Compound; Space group; Method; Result
Cd2SnSiP4; I-4; SOGGA11; "unit cell volume 375.5 Å³; number of formula units Z 2"
KZn4P3; R-3m; HSE12s; volume of the conventional unit cell (hexagonal axes, Z = 3) 490.0 Å³